Computed values

According to HSE06, Ga4ZnCd3Sr2 (space group P-4m2) has a cell volume V of 234.4 Å³ and a number of atoms in the cell of 10.
According to PBEsol+D3(BJ), ZnCdSeTe (space group R3m) has a cell volume V (hexagonal axes) of 324.0 Å³, a number of formula units Z of 3 and a volume per atom of 27.00 Å³.
According to r²SCAN+SOC, Pb6Se3S2 (space group C2/m) has a cell volume V of 644.6 Å³, a number of formula units Z of 2 and a volume per atom of 29.30 Å³.
According to r²SCAN+rVV10, Pt2S3Te (space group P3m1) has a cell volume V of 121.6 Å³, a number of atoms in the cell of 6 and a volume per atom of 20.26 Å³.